Calculated properties

trigonal Ni2PdIn2 (space group P3m1), on the lattice of Ni2CuIn2 by hybrid DFT (HSE06) -> bulk elastic modulus 138 GPa